According to MACE-MPA-0 (machine-learned potential), YAl2CNO (R-3m) (on the lattice of ScAl2CNO) has a minimum optical phonon frequency ω_min at the Γ point (imaginary modes negative) of 93.74 cm⁻¹.
According to DFT (r2SCAN), tetragonal KAgTe (No. 129) has a minimum optical phonon frequency ω_min at the Γ point (imaginary modes negative) of 20.18 cm⁻¹.
According to EAM (force field), orthorhombic W₂AuPd₃ (No. 25) has a minimum optical phonon frequency ω_min at the Γ point (imaginary modes negative) of 10.38 cm⁻¹.
At the DFT (PBEsol) level, Y2ZrP3 (I4/mmm) (+0.5% biaxial strain in the (001) plane) shows a minimum optical phonon frequency ω_min at the Γ point (imaginary modes negative) of 103.6 cm⁻¹.
According to DFT (r2SCAN), rhombohedral In₇As₂Sb₅ (No. 160) (+1.5% uniaxial strain along [11-20], other dimensions held) has a minimum optical phonon frequency ω_min at the Γ point (imaginary modes negative) of 21.43 cm⁻¹.
According to CHGNet 0.3.0 (machine-learned potential), Ba2AuIn3 (Cm) (-1.5% biaxial strain in the (001) plane) has a minimum optical phonon frequency ω_min at the Γ point (imaginary modes negative) of 26.71 cm⁻¹.
At the DFT (PBEsol) level, rhombohedral ordered Mg₀.₅Cd₀.₅O (No. 160) (+1.2% biaxial strain in the (0001) plane) shows a minimum optical phonon frequency ω_min at the Γ point (imaginary modes negative) of 87.97 cm⁻¹, an isotropic average of the lattice thermal conductivity tensor at 300 K of 21.08 W/mK, a κL (⊥ c, 300 K) of 24.76 W/mK and an average κL at 300 K (isotopically pure) of 22.42 W/mK.
According to MACE-MPA-0+D3(BJ) (machine-learned potential), LiGaSTe (Cc) has a minimum optical phonon frequency ω_min at the Γ point (imaginary modes negative) of 65.00 cm⁻¹.
At the DFT (r2SCAN) level, trigonal Zr₃C₂ (No. 164) (+1.5% biaxial strain in the (11-20) plane) shows a minimum optical phonon frequency ω_min at the Γ point (imaginary modes negative) of 114.2 cm⁻¹.
At the DFT (r2SCAN) level, orthorhombic Mn₃Ga₂Al (No. 65) (+1.5% shear strain between [010] and [001]) shows a minimum optical phonon frequency ω_min at the Γ point (imaginary modes negative) of 158.8 cm⁻¹.
According to DFT (PBEsol), orthorhombic zinc metavanadate (No. 38) (+2% biaxial strain in the (001) plane) has a minimum optical phonon frequency ω_min at the Γ point (imaginary modes negative) of 22.10 cm⁻¹, an average ε∞ of 4.088 and a long-wavelength refractive index n∞ averaged over polarisation directions of 2.022.
According to PET-OMat-S (machine-learned potential), monoclinic ordered Sn₀.₅Ge₀.₂₅Si₀.₂₅ (No. 5) has a minimum optical phonon frequency ω_min at the Γ point (imaginary modes negative) of 55.25 cm⁻¹.
At the hybrid DFT (HSE06) level, MgAlIn2 (I-4m2) (+3% biaxial strain in the (001) plane) shows a minimum optical phonon frequency ω_min at the Γ point (imaginary modes negative) of 82.79 cm⁻¹.
According to DFT (PBEsol), tetragonal Cs₂SrH₄ (No. 139) (on the lattice of Cs2CaH4) has a minimum optical phonon frequency ω_min at the Γ point (imaginary modes negative) of 48.77 cm⁻¹, an average ε∞ of 3.556, a long-wavelength refractive index n∞ averaged over polarisation directions of 1.886 and a ne − no of 0.009.
At the DFT (r2SCAN) level, Zn6SeSTe4 (I222) (-1.6% biaxial strain in the (010) plane) shows a minimum optical phonon frequency ω_min at the Γ point (imaginary modes negative) of 50.65 cm⁻¹.
According to DFT (PBEsol), V2TiMoSi4 (Pm) has a minimum optical phonon frequency ω_min at the Γ point (imaginary modes negative) of 178.7 cm⁻¹.
At the hybrid DFT (HSE06) level, cubic ordered Ba₀.₂₅Sr₀.₇₅O (No. 221) (+2% biaxial strain in the (001) plane) shows a minimum optical phonon frequency ω_min at the Γ point (imaginary modes negative) of 62.89 cm⁻¹.
According to hybrid DFT (HSE06), rhombohedral Ta₂Co₃Cu (No. 166) (+4.5% shear strain between [0001] and [1-100]) has a minimum optical phonon frequency ω_min at the Γ point (imaginary modes negative) of -53.83 cm⁻¹.
At the DFT (r2SCAN) level, monoclinic Ba₂OBrI (No. 12) shows a minimum optical phonon frequency ω_min at the Γ point (imaginary modes negative) of 30.93 cm⁻¹, an average ε∞ of 3.043 and a long-wavelength refractive index n∞ averaged over polarisation directions of 1.744.
According to DFT (PBEsol), rhombohedral CsAcSeTe (No. 160) (-1.6% uniaxial strain along [0001]) has a minimum optical phonon frequency ω_min at the Γ point (imaginary modes negative) of 50.42 cm⁻¹.
At the rVV10 level, C10H16O5 (P1) (at 2 GPa) shows a minimum optical phonon frequency ω_min at the Γ point (imaginary modes negative) of 77.40 cm⁻¹.
According to rVV10, Ni2InF8 (C2/m) (remark: not the ground state; doubtful) has a minimum optical phonon frequency ω_min at the Γ point (imaginary modes negative) of 82.95 cm⁻¹.
According to hybrid DFT (HSE06), trigonal B₂Al₄P₅As (No. 156) has a minimum optical phonon frequency ω_min at the Γ point (imaginary modes negative) of 61.86 cm⁻¹.
At the DFT (PBEsol) level, monoclinic ordered Ga₀.₄Al₀.₆As (No. 8) (-2.4% uniaxial strain along [100], other dimensions held) shows a minimum optical phonon frequency ω_min at the Γ point (imaginary modes negative) of 67.65 cm⁻¹.